With DFT-HSE06, we obtain for tetragonal BiSr4AsO (I4mm) a calculated minimum vertical gap between the valence and conduction bands of 1.72 eV, a calculated band gap with SOC of 1.22 eV and a calculated smallest direct gap including spin–orbit coupling (SOC) of 1.26 eV.
With DFT-HSE06, we obtain for hexagonal AmCeCl6 (P-6) a calculated minimum vertical gap between the valence and conduction bands of 2.33 eV.